Ni$_5$TiS$_2$ [I4/mmm] by r2SCAN+rVV10 -> unit cell volume 217.0 Å³, number of formula units Z 2